{"formula": "orthorhombic Cs3 Sn4 Zn1", "sg": "Pmmn", "xc": "r2SCAN", "g(E_F) [per eV per atom]": 0.33}
{"formula": "monoclinic Ag1 C1 O3", "sg": "C2/c", "case": "T = 300 K", "xc": "r2SCAN", "median group velocity of heat-carrying phonons along the direction of lowest thermal conductivity [km/s]": 1.2, "median lifetime of heat-carrying phonons along the direction of lowest thermal conductivity [ps]": 6.7}
{"formula": "GaN (10−10)/Cd (0001) interface", "xc": "r2SCAN+rVV10", "remark": "this method failed its lab check", "separation work [J m⁻²]": 1.07, "work of adhesion (lesser of the work of separation and twice the metal surface energy) [J m⁻²]": 0.92, "wetting angle θ [deg]": 0}
{"formula": "CeNiAs", "sg": "P-6m2", "xc": "r2SCAN", "mean Bader atomic volume of cerium [Å³]": 20.2, "mean Bader atomic volume of nickel [Å³]": 16.1, "mean Bader atomic volume of arsenic [Å³]": 22.1}
{"formula": "Y8Ga3Se4S", "sg": "R-3m", "xc": "r2SCAN", "Se 4p electron count per atom (filled states)": 4.6, "Se 4p-band center vs. E_F (occupied states) [eV]": -4.44, "S 3p electron count per atom (filled states)": 4.7, "S 3p-band center vs. E_F (occupied states) [eV]": -4.75}
{"formula": "tetragonal Co1 Pd1 Pt2", "sg": "P4/mmm", "case": "collinear uudd ordering", "xc": "PBEsol+SOC", "largest on-site spin moment [Bohr magnetons]": 1.729, "magnitude of the largest atomic orbital magnetic moment [Bohr magnetons]": 0.058}
{"formula": "HgF2 (111) (Fm-3m) on a CaO (100) (Fm-3m) substrate", "xc": "r2SCAN+rVV10 with HSE06 band edges", "ΔE_v (HgF2 relative to CaO) [eV]": -1.73, "ΔE_c (HgF2 relative to CaO) [eV]": -4.55}
{"formula": "monoclinic Cu1 O7 Y4", "sg": "C2/m", "xc": "r2SCAN", "energy offset ΔE to the next same-spin valence band [eV]": 0.84}
{"formula": "V3Mn3Si2", "sg": "R32", "xc": "r2SCAN", "volume [Å³/atom]": 12.0}
{"formula": "orthorhombic Br1 Po1 Sc1", "sg": "Pmmn", "xc": "HSE06", "theoretical smallest direct gap [eV]": 1.01, "theoretical SOC-corrected band gap [eV]": 0.44, "theoretical SOC-corrected minimum direct gap [eV]": 0.61}
{"formula": "trigonal Ba1 Ca2 Se3 (10-10) surface", "sg": "P-3m1", "case": "terminated by half a layer of BaSe, with CaSe beneath, from the bulk band edges", "xc": "r2SCAN+rVV10", "surface IP [eV]": 4.42}
{"formula": "FeVF6", "sg": "R-3", "case": "at 300 K", "xc": "r2SCAN+U", "κ_lat (a axis) [W/(m K)]": 6.5, "κ_lat (b axis) [W/(m K)]": 6.5, "lattice part of the thermal conductivity along c [W/(m K)]": 9.6}
{"formula": "Sc6SbSe3", "sg": "P21/m", "xc": "r2SCAN", "elastic modulus c46 [GPa]": 1.6}
{"formula": "Nd2MgSiO6", "sg": "R-3", "xc": "r2SCAN", "density ρ [g cm⁻³]": 6.75, "energy above the convex hull of competing phases [meV atom⁻¹]": 42}
{"formula": "triclinic Mg1 O12 V5", "sg": "P1", "case": "T = 300 K", "xc": "r2SCAN+U", "median heat-carrier MFP [nm]": 7.9, "median v_g of heat-carrying phonons [km/s]": 2.8, "median lifetime of heat-carrying phonons [ps]": 2.9}
{"formula": "trigonal Cu2 S1 Sn1 Te2", "sg": "P3m1", "xc": "r2SCAN", "formation energy from the elements [eV/atom]": -0.08}
{"formula": "tetragonal Bi1 Mg1 Rh2", "sg": "P4/mmm", "xc": "r2SCAN", "absorptive part of the interband relative permittivity at 3 eV": 10, "absorptive part of the interband relative permittivity at 5 eV": 8.1}
{"formula": "monoclinic Ba3 Mo2 O9 Y1", "sg": "Cm", "xc": "r2SCAN+U", "Weiss constant θ [K]": 11}
{"formula": "monoclinic Ba2 Mg2 P3", "sg": "C2/m", "case": "holes", "xc": "r2SCAN with spin–orbit coupling", "remark": "The undoped crystal's own electrons and holes change the coefficient by 10 μV/K or more up to 10¹⁸ per cm³ at 600 K and up to 10¹⁹ at 900 K, and the second set's often at heavier doping and lower temperature too. Those values, of which some even have their sign reversed, hang on the gap, and on giving electrons and holes the same relaxation time. r2SCAN usually makes a gap too narrow. HSE06 gives these bands a gap of 0.94 eV", "(S²σ/τ)_max at T = 300 K [×10¹⁰ W/(m K² s)]": 6.5, "(S²σ/τ)_max at T = 600 K [×10¹⁰ W/(m K² s)]": 11, "(S²σ/τ)_max at T = 900 K [×10¹⁰ W/(m K² s)]": 12}
{"formula": "triclinic C10H17ON", "sg": "P1", "xc": "r2SCAN+rVV10", "V_zz at the O nucleus [×10²¹ V/m²]": -16.5, "EFG asymmetry (O)": 0.93, "magnitude of the O quadrupole coupling constant [MHz]": 10.2, "max. NQR freq. (O) [MHz]": 2.73, "V_zz at the N nucleus [×10²¹ V/m²]": -7.21, "EFG asymmetry (N)": 0.03}
{"formula": "monoclinic Bi2 La1 S6 Sr1 (001) surface", "sg": "P2_1/c", "case": "terminated by Bi (out of BiS), with S, S (out of BiS) and Sr beneath, from the bulk band edges", "xc": "r2SCAN+rVV10", "surface electron affinity χ [eV]": 3.23}
{"formula": "ZrO2 (001) (P4_2/nmc) with a ZrSi2 (010) (Cmcm) overlayer", "xc": "r2SCAN+rVV10", "remark": "this method failed a lab check: work of separation", "ideal work of separation (W_sep) [J m⁻²]": 2.38}
{"formula": "hexagonal Rh3 Ta1", "sg": "P6_3/mmc", "case": "same cell size and shape as TaCo3", "xc": "WC", "DOS near E_F (about ±0.2 eV) [states/eV per atom]": 0.459}
{"formula": "trigonal Al3 As2 Sb1", "sg": "P3m1", "case": "at 2 gigapascals", "xc": "r2SCAN", "lowest Γ-point phonon frequency excluding acoustic modes (imaginary reported as negative) [cm^-1]": 38.36, "average lattice thermal conductivity at 300 K [W/(m K)]": 33.95, "κ_lat ⊥ c at 300 K [W/(m K)]": 41.28, "orientation-averaged phonon thermal conductivity at 300 K for isotopically pure material [W/(m K)]": 34.27}
{"formula": "triclinic C4 Cd1 Hg1 N4 S1 Se3", "sg": "P1", "xc": "r2SCAN", "electron band mass [m_e]": 1.23}
{"formula": "monoclinic F1 O2 Sb1", "sg": "Cc", "case": "n-type conduction", "xc": "HSE06 with spin–orbit coupling", "(S²σ/τ)_max at T = 300 K [×10¹⁰ W/(m K² s)]": 2.8, "(S²σ/τ)_max at T = 600 K [×10¹⁰ W/(m K² s)]": 7.9, "(S²σ/τ)_max at T = 900 K [×10¹⁰ W/(m K² s)]": 14}
{"formula": "hexagonal Cu2 Fe1 O7 Rh3", "sg": "P6_3/mmc", "xc": "r2SCAN+U", "stabilisation energy of the lowest-energy order found (collinear or non-collinear) with respect to the candidate's own magnetic order [meV per magnetic atom]": 19.9, "non-collinear energy gain ΔE at fixed cell and atomic positions [meV per magnetic atom]": 24.5, "relative spin angle θ for the closest neighbors that are not collinear [deg]": 120, "stabilisation energy of non-collinear magnetic order with respect to the lowest-energy collinear order [meV per magnetic atom]": 19.9, "stabilisation energy of non-coplanar magnetic order with respect to the lowest-energy planar or collinear order [meV per magnetic atom]": 0.0, "net magnetization after relaxing the spin orientations [T]": 0.00}
{"formula": "tetragonal Al3 W1", "sg": "I4/mmm", "xc": "PBEsol", "volume [Å³/atom]": 14.9}
{"formula": "In5Se8", "sg": "F-43m", "xc": "r2SCAN+rVV10", "remark": "the magnetic order is undecided", "maximum local magnetic moment [Bohr magnetons]": 0.07, "saturation magnetization [T]": 0.02, "modulus of the electron spin polarization P(E_F) [%]": 21, "energy by which FM order is favored over the best competing order [meV per magnetic atom]": 0.0}
{"formula": "rhombohedral Ge1 Mn3 O6", "sg": "R3", "xc": "r2SCAN+U", "net magnetic moment μ [μB per atom]": 0.30}
{"formula": "orthorhombic Na2 Pt1 Se2", "sg": "Cmc2_1", "case": "platinum-site vacancy (V(Pt)), Δμ at the growth limit of lowest defect ΔH_f", "xc": "r2SCAN with HSE06 band edges", "remark": "further charges may be stable", "defect formation energy ΔH_D,q (q = +2, E_F = E_V) [eV]": 1.71, "defect formation energy ΔH_D,q (q = 0, E_F = E_V) [eV]": 1.60, "defect formation energy ΔH_D,q (q = -1, E_F = E_V) [eV]": 1.96, "defect formation energy ΔH_D,q (q = -2, E_F = E_V) [eV]": 2.78}
{"formula": "Al4As3Bi", "sg": "Amm2", "xc": "r2SCAN", "lowest Γ-point phonon frequency excluding acoustic modes (imaginary reported as negative) [cm^-1]": 46.49}